Calculated properties

At the MEAM (force field) level, Co13 Fe3 in Amm2 (remark: without LO-TO splitting) shows a highest optical phonon frequency at Γ of 298 1/cm.
At the r²SCAN level, NiPd2Ga8 in C2/m shows an absolute value of the nuclear quadrupole coupling constant of palladium of 26.9 MHz and a highest zero-field quadrupole resonance frequency of the Pd nuclei of 7.35 MHz.
At the r2SCAN+rVV10 level, the 193Ir nuclear gamma resonance (NGR) spectrum of Cl12 Cu5 Ir1 in C2/m shows an isomer shift at Ir nuclei with respect to a metallic Ir absorber of -1.79 mm/s.
At the HSE level, As2 Ga2 O7 Sr1 in Pnma (carriers: electrons) shows a minimum eigenvalue of the electron effective mass tensor at the HSE06 level of 0.69 m₀, a HSE06 conduction-band effective mass in the heavy-mass direction of 4.12 m₀, an assured DOS mass md* for electrons from HSE06 of 2.47 m₀, a Nv*K* (electrons, HSE06) of 2.6, an assured Fermi surface complexity factor for electrons from HSE06 of 2.6 and a min[E_CB2(k) − E_CB1(k)] for k near the CBM (HSE06) of 0.00 eV.
According to r²SCAN, Ba2Mg2GeSi in P4mm has a B0 of 36 GPa.
According to PBEsol0, Ca1 O1 (-2% equibiaxial strain in (110)) has a min. optical phonon freq. at Γ (imag. as negative) of 295.8 1/cm.
According to r2SCAN shifted to the HSE06 gap, KAc2TaO6 in C2/m has a long-wavelength index of refraction of 1.90, an electronic dielectric constant of 3.61, an index of refraction at 589 nm of 1.93, a static electronic birefringence of 0.019, a birefringence (λ = 589 nm) of 0.021 and an Abbe number Vd of 43.
According to r2SCAN+rVV10 with HSE06 band edges, the TiO2 (112) [I4_1/amd]/tetragonal HfO2 (100) interface has a valence-band edge of the film above that of the substrate of -0.60 eV and a conduction-band edge of the film above that of the substrate of -3.31 eV.